First-principles data

[r2SCAN+rVV10] amorphous (SnO₂)₀.₇₆₅(In₂O₃)₀.₁₆₇(Al₂O₃)₀.₀₆₈ (remark: a learned potential made the glass; this method failed its lab check; its conductivities tend to be low): thermal conductivity at 100 K from Allen-Feldman theory = 0.430 W m-1 K-1, thermal conductivity at 150 K from Allen-Feldman theory = 0.574 W m-1 K-1, thermal conductivity at 200 K from Allen-Feldman theory = 0.677 W m-1 K-1, thermal conductivity at 250 K from Allen-Feldman theory = 0.749 W m-1 K-1, thermal conductivity at 400 K from Allen-Feldman theory = 0.864 W m-1 K-1, thermal conductivity at 500 K from Allen-Feldman theory = 0.900 W m-1 K-1